DFT results

When W2ZnO5Cl4 (I-4m2) is calculated with r2SCAN+D4 (remark: or more), the heaviest principal electron mass is 50 m0.
We ran r2SCAN on Pt4VMg3 (I4/mmm) (wavelength: 633, thickness: 10) and found that its chroma √(a*² + b*²) is 6, its total solar absorptance of a smooth, flat surface is 32 %, its visible light transmittance of a film 10 nm thick is 27 %, its hyperbolic window width ΔE is 0.00 eV and its 633 nm reflectivity contrast between light polarizations is 11 points.
We ran r2SCAN+rVV10 on CuAl5S8 (F-43m) and found that its ΔEf is -1.19 eV/atom.
When SnTl2Ca (P4/mmm) is calculated with r2SCAN, from the optical spectrum, the plasma frequency of the conduction electrons is 7.26 eV.
We ran PBEsol on fluorite-type NiSi2 (at 2 gigapascals) (remark: without LO-TO splitting) and found that its highest-frequency Γ mode without LO–TO splitting is 338 1/cm.
We ran r2SCAN on Co2TaLiH6 (P4/mmm) and found that its magnetic moment is 0.00 Bohr magnetons per atom.
When HfZr2C (P6_3/mmc) (same cell size and shape as Zr2RuC) is calculated with PBEsol, the bulk resistivity at room temperature is 17.2 μΩ cm.
When MnLiRb2Cl6 (I4/mmm) is calculated with r2SCAN+U+rVV10, the ΔEf is -1.87 eV/atom.
We ran HSE06 on Fr2MgSnTe4 (I-42m) and found that its calculated bandgap is 1.81 eV.
We ran PET-OMat-S (machine-learned potential) on ordered Mg0.5Zn0.5S0.5Se0.5 (Pmm2) ((010)-plane biaxial strain: +1.6%) and found that its strain energy per atom is 3.734 meV/atom and its avg. in-plane stress (+ = tension) is 1.564 GPa.
When CoLiH3 (Pm-3m) is calculated with PBE, the magnetic moment is 0.00 Bohr magnetons per atom.
When BeB2S4 (P42/m) is calculated with r2SCAN, the static dielectric constant ε0 is 4.2.
We ran PBEsol on hexagonal La2O2S ((0001)-plane biaxial strain: +4.5%) and found that its lowest optical-branch frequency at the BZ center (negative for an imaginary mode) is 99.61 1/cm, its lattice thermal conductivity (κxx + κyy + κzz)/3 at 300 K is 4.736 W/(m K), its lattice thermal conductivity κ⊥ (normal to c) at 300 K is 4.654 W/(m K), its κL,c(300 K) is 4.899 W/(m K) and its direction-averaged lattice contribution to the thermal conductivity at 300 K with every element isotopically pure is 4.741 W/(m K). When unstrained La2O2S (hexagonal, P-3m1) is measured, the thermal conductivity is 0.05 W/(cm K), or 5 W/(m K) (single crystal).
When TaSiC2 (P-4m2) is calculated with revPBE (remark: doubtful: it includes the strain energy of another functional's geometry), the ΔEf is 0.17 eV/atom.
When ThSnH (Cmcm) is calculated with r2SCAN, the ΔEf is -0.56 eV/atom.
When VNaO3 (R-3) is calculated with PBEsol, harmonic, the lowest Γ-point optical phonon frequency (PBEsol, negative if imaginary) is 168 1/cm, the PBEsol wavenumber of the highest mode at q = 0 with no LO-TO correction is 827 1/cm, the min ωph(q) over cell-doubling q (PBEsol, < 0 if imaginary) is 75 1/cm, the PBEsol minimum phonon frequency ω_min (negative if imaginary, otherwise set to 0) is -29 1/cm and the upper edge of the PBEsol phonon spectrum is 859 1/cm.
We ran r2SCAN on Os2BaO6 (Fm-3m) and found that its largest atomic magnetic moment is 0.95 μ_B and its magnetization is 0.00 T.
When NiCdO2 (R-3m) is calculated with r2SCAN+U, the minimum splitting between the top two valence bands near the VBM is 0.00 eV, the lowest hole effective mass in any crystal direction is 1.38 m0, the highest hole effective mass in any crystal direction is 9.91 m0 and the separation ΔE between the top valence band and the next lower band at the hole band edge is 0.00 eV.
We ran rSCAN on Pd2Zr (I4/mmm) and found that its N(E) within ~0.2 eV of EF is 0.571 states/eV per atom and its average vF is 4.224 10⁵ m/s.
When the H(i) defect in Cu5CaSb (P2_1/m) is calculated with r2SCAN, the binding energy of an extra hydrogen atom to the host lattice is -0.06 eV, the relaxation volume Ω_rel of an interstitial hydrogen atom is 1.4 Å³ and the total magnetic moment of the cell with one extra H atom relative to the pristine cell is 0.00 μ_B.
We ran r2SCAN on LiNiSi2 (Cmcm) and found that its ρ is 3.96 g/cc, its E_coh is 4.29 eV/atom and its density of states at the Fermi energy is 0.21 per eV per atom.
When WGeSi (Cm) ((001)-plane biaxial strain: +1%) is calculated with PBE, the longest W–X distance (X = first-shell neighbor) is 2.802 Å and the (001) out-of-plane strain is -0.408 %.
When As2Se3 (P-3m1) is calculated with derived from diffusion Monte Carlo on cohesion (with LDA's fixed nodes, against r2SCAN+rVV10), the reduction in cohesive energy by diffusion Monte Carlo is 0.23 eV/atom.
When MoWC (Pmn2_1) is calculated with r2SCAN, the ρ is 13.01 g/cc, the E_coh is 7.14 eV/atom and the density of states at the Fermi energy is 0.518 per eV per atom.